Computed values

Calculations on C16H14N8S2 (space group P2_1/c) with r²SCAN+rVV10 yield a principal component of the electric field gradient at the sulfur site of -23.9 ×10²¹ V/m², an EFG asymmetry parameter η at the S site of 0.81, an absolute value of the nuclear quadrupole coupling constant of sulfur of 40.0 MHz and a highest S NQR frequency of 22.1 MHz.
Calculations on Sr3PtP4 (space group Immm) with r²SCAN yield a principal component of the electric field gradient at the phosphorus site of 9.48 ×10²¹ V/m² and an EFG asymmetry parameter η at the P site of 0.72.
With r²SCAN+U, we obtain for Li4NiPdO6 (space group C2) a principal component of the electric field gradient at the nickel site of 0.48 ×10²¹ V/m², an EFG asymmetry parameter η at the Ni site of 0.96, an absolute value of the nuclear quadrupole coupling constant of nickel of 1.89 MHz and a highest Ni NQR frequency of 1.08 MHz.
With r²SCAN+U+rVV10, we obtain for AgCu2PdCl8 (space group P2/m) a principal component of the electric field gradient at the silver site of -3.61 ×10²¹ V/m², an EFG asymmetry parameter η at the Ag site of 0.27, a principal component of the electric field gradient at the copper site of -11.2 ×10²¹ V/m², an EFG asymmetry parameter η at the Cu site of 0.11, an absolute value of the nuclear quadrupole coupling constant of copper of 59.3 MHz and a highest Cu NQR frequency of 29.7 MHz.